D022 TiAl3 (I4/mmm) / PET-MAD-S 1.6 (machine-learned potential) / unit-cell volume (8 atoms) 125.2 Å³
tetragonal CaCd₄Zn₂ (I4/mmm) / HSE / unit-cell volume (14 atoms) 299.0 Å³
orthorhombic Y₅SbP₄ (Immm) / HSE / unit-cell volume 481.9 Å³ / number of atoms in the cell 20
monoclinic CuCoO(AsO₄) (C2/m) / r²SCAN+U+rVV10 / unit-cell volume 387.8 Å³ / number of formula units Z 4